{"compound": "Ni9Al2Ge", "space_group": "P-3m1", "method": "SevenNet-l3i5 (machine-learned potential)", "cell volume V (12 atoms) [Å³]": 135.4}
{"compound": "WPd2", "space_group": "Immm", "method": "r2SCAN+D3(BJ)", "cell volume V (Z = 2) [Å³]": 87.75}
{"compound": "Pt4SSeTe6", "space_group": "P3m1", "method": "rev-vdW-DF2", "cell volume V [Å³]": 292.1, "number of atoms in the cell": 12}
{"compound": "Zr2VNb2N5", "space_group": "R3m", "method": "PET-OMAD-S (machine-learned potential)", "cell volume V (hexagonal axes) [Å³]": 318.0, "number of formula units Z": 3}
{"compound": "Ta3Ni2", "space_group": "I4/mmm", "method": "MACE-MPA-0 (machine-learned potential)", "cell volume V [Å³]": 151.8, "number of atoms in the cell": 10, "volume per atom [Å³]": 15.18}
{"compound": "Li2LaAlO4", "space_group": "I-42m", "method": "DFT-HSE06", "cell volume V (16 atoms) [Å³]": 178.9, "volume per atom [Å³]": 11.18}
{"compound": "K3TiS3", "space_group": "Cmce", "method": "DFT-r2SCAN", "cell volume V [Å³]": 1604, "number of atoms in the cell": 56}
{"compound": "NbSn4S8Se2", "space_group": "P3m1", "method": "rev-vdW-DF2", "cell volume V [Å³]": 342.7, "number of formula units Z": 1, "volume per atom [Å³]": 22.85}
{"compound": "LiBiO3", "space_group": "R-3", "method": "DFT-PBEsol", "cell volume V (hexagonal axes) [Å³]": 373.4, "number of formula units Z": 6, "volume per atom [Å³]": 12.45}
{"compound": "Mg2Si", "space_group": "P4/nmm", "method": "MACE-MPA-0 (machine-learned potential)", "cell volume V (6 atoms) [Å³]": 119.6}
{"compound": "Ba5Ga", "space_group": "P4/mmm", "method": "PET-MAD-S 1.6 (machine-learned potential)", "cell volume V [Å³]": 312.9, "number of formula units Z": 1}
{"compound": "RbCu4F8", "space_group": "C2/m", "method": "DFT-r2SCAN", "cell volume V (Z = 2) [Å³]": 454.5}
{"compound": "Ca2TeSe", "space_group": "P4/mmm", "method": "r2SCAN+rVV10", "cell volume V [Å³]": 116.0, "number of formula units Z": 1, "volume per atom [Å³]": 29.01}
{"compound": "LiYSiSe4", "space_group": "Pnma", "method": "r2SCAN+rVV10", "cell volume V [Å³]": 700.3, "number of atoms in the cell": 28}
{"compound": "In2Ga4AsN3Sb2", "space_group": "P1", "method": "DFT-PBEsol", "remark": "doubtful: it relaxed to a cell whose proportions differ from the given one's by over 8%", "cell volume V (12 atoms) [Å³]": 231.0}
{"compound": "HfTi2O3", "space_group": "P-6", "method": "r2SCAN+U", "cell volume V (Z = 1) [Å³]": 67.74}
{"compound": "CaMoN2", "space_group": "P63/mmc", "method": "SevenNet-0 (machine-learned potential)", "cell volume V (Z = 2) [Å³]": 85.76}
{"compound": "Tl2GeTe5", "space_group": "I4/mcm", "method": "r2SCAN+rVV10", "cell volume V (32 atoms) [Å³]": 1039}
{"compound": "V2CSb", "space_group": "P63/mmc", "method": "HISS", "cell volume V [Å³]": 106.1, "number of formula units Z": 2}
{"compound": "AgCdCl3", "space_group": "C2/m", "method": "PET-OMAD-S (machine-learned potential)", "cell volume V [Å³]": 481.5, "number of formula units Z": 4}
{"compound": "SrMg3Zn2", "space_group": "P6/mmm", "method": "DFT-r2SCAN", "cell volume V (Z = 3) [Å³]": 424.3, "volume per atom [Å³]": 23.57}
{"compound": "Al", "space_group": "Fm-3m", "method": "SCAN", "cell volume V (4 atoms) [Å³]": 64.57, "volume per atom [Å³]": 16.14}
{"compound": "Mg3Al2S5Se", "space_group": "R3", "method": "DFT-HSE06", "cell volume V (hexagonal axes) [Å³]": 775.8, "number of atoms in the cell": 33}
{"compound": "NbTaRuCo5", "space_group": "Pmm2", "method": "DFT-PBEsol", "cell volume V [Å³]": 96.14, "number of atoms in the cell": 8}